Calculated properties

## Ca2Pd3CuSn4 [P-4m2]
r2SCAN results
interband ε2 (3 eV): 5.3
interband ε2 (5 eV): 7.0

## LaYRuPd [F-43m]
r2SCAN results
reflectance (450 nm): 48 %
reflectance (550 nm): 52 %
reflectance (633 nm): 56 %
reflectance (650 nm): 57 %

## BaMnSnSe4 [Fdd2]
r2SCAN+rVV10 results
energy above hull: 0.0 meV/atom
cohesive energy: 4.03 eV/atom
density: 4.88 g/cm³
formation energy with spin-orbit coupling: -1.175 eV/atom
experiment: density = 4.887 g/cm³ (orthorhombic, calculated from X-ray cell)

## CaPtZn2 [P4/mmm]
r2SCAN+SOC results
energy of formation: -0.3 eV/atom

## CsCuSeBr6 [C2]
r2SCAN+rVV10 shifted to the HSE06 gap results
refractive index at 589 nm (nearly perpendicular to the ab plane): 2.45
refractive index at 589 nm (at 8° from a): 3.69
refractive index at 589 nm (along b): 3.76

## Ca2GaBr [P21/m]
r2SCAN+rVV10 results
field gradient Vzz (Ga): -5.23 ×10²¹ V/m²
field gradient's asymmetry (Ga): 0.30
quadrupole coupling size (Ga): 21.6 MHz
highest NQR line (Ga): 11.0 MHz
field gradient Vzz (Br): 0.63 ×10²¹ V/m²
field gradient's asymmetry (Br): 0.91

## Ba3Sr2InAl5 [P-6m2]
r2SCAN results
energy of formation: -0.3 eV/atom

## Cs2LiScCl6 [R-3m], at 300 K
r2SCAN+rVV10 results
lattice thermal conductivity (a): 0.69 W/(m K)
lattice thermal conductivity (b): 0.69 W/(m K)
lattice thermal conductivity (c): 0.68 W/(m K)

## Mg5Au6Ge [Cmmm]
r2SCAN results
interband ε2 (3 eV): 6.5
interband ε2 (5 eV): 3.1

## Zr2CrZn16 [R3m]
r2SCAN results
states at the Fermi level per eV per atom of its element (Zr 4d): 0.91
states at the Fermi level per eV per atom of its element (Cr 3d): 0.42
states at the Fermi level per eV per atom of its element (Zn 3d): 0.006

## K3InPu2O9 [P-3m1]
HSE06 results
calculated least direct gap: 2.69 eV

## CaY3Mn4O12 [Pm]
r2SCAN+U results
field gradient Vzz (Ca): -2.36 ×10²¹ V/m²
field gradient's asymmetry (Ca): 0.11
quadrupole coupling size (Ca): 2.33 MHz
highest NQR line (Ca): 0.498 MHz

## La2Mg6Sn3 [P-62m]
r2SCAN results
resistivity times mean free path along worst axis: 85.0 ×10⁻¹⁶ Ω m²

## Tm5Ir2 [C2/c]
r2SCAN results
energy of formation: -0.8 eV/atom

## TiPd2Cu [P4/mmm]
r2SCAN results
plasma frequency: 4.16 eV
rms Fermi velocity: 4.68 ×10⁵ m/s
resistivity times mean free path: 13.9 ×10⁻¹⁶ Ω m²
lowest plasma frequency: 3.67 eV
highest plasma frequency: 4.38 eV
resistivity times mean free path along best axis: 12.0 ×10⁻¹⁶ Ω m²

## KNa2TlF6 [R3]
r2SCAN shifted to the HSE06 gap results
onset of direct absorption at 1 per μm: 5.85 eV
calculated onset above band gap: 0.39 eV
onset of direct absorption at 10 per μm: 6.23 eV
direct absorption at 589 nm: 0.00 per μm
efficiency of an ideal solar cell 0.5 μm thick by direct absorption: 0.0 %

## Pd7Cu3 [C2/m]
r2SCAN results
elastic constant (C11): 256 GPa
elastic constant (C12): 163 GPa
elastic constant (C13): 113 GPa
elastic constant (C22): 217 GPa
elastic constant (C23): 159 GPa
elastic constant (C33): 265 GPa

## Mg3Nb6O11 [P-3m1], electrons
r2SCAN with spin–orbit coupling results
remark: The undoped crystal's own electrons and holes change the coefficient by 10 μV/K or more up to 10¹⁹ per cm³ at 600 K and up to 10²⁰ at 900 K, and the second set's often at heavier doping and lower temperature too. Those values hang on the gap, and on giving electrons and holes the same relaxation time. r2SCAN usually makes a gap too narrow. HSE06 gives these bands a gap of 1.20 eV
Seebeck coefficient at 600 K (doping 1e+18 per cm³): -163 μV/K
Seebeck coefficient at 600 K (doping 1e+19 per cm³): -415 μV/K
Seebeck coefficient at 600 K (doping 1e+20 per cm³): -308 μV/K
Seebeck coefficient at 600 K (doping 1e+21 per cm³): -121 μV/K

## PdPtCuAu [P4mm]
HSE06 results
calculated band gap: 0.0 eV

## IGZO [R3m]
r2SCAN results
mean phonon frequency (Zn): 187 cm-1
mean phonon frequency (In): 173 cm-1
mean phonon frequency (Ga): 246 cm-1
mean phonon frequency (O): 453 cm-1

## Co6RhIr [P-6m2]
r2SCAN results
colour CIELAB (L*): 86
colour CIELAB (a*): -1
colour CIELAB (b*): -1
colour CIELAB (C*): 2

## CuNi2Br6 [P-1]
r2SCAN+U+rVV10 results
hole mass (at 2° from the normal to the bc plane): 0.70 m_e
hole mass (at 18° from the normal to the ac plane): 5.1 m_e
hole mass (at 10° from c): 7.2 m_e

## Nb6MnGa2 [P-62m]
r2SCAN results
Curie temperature: 137 K
mean field temperature: 240 K
Curie Weiss temperature: 240 K
magnon bandwidth: 171 meV

## TiSi2O6 [C2/c], Al substitutional on Ti, in the growth regime where the defect forms most readily
r2SCAN with HSE06 band edges results
formation energy with Fermi level in mid gap: 0.72 eV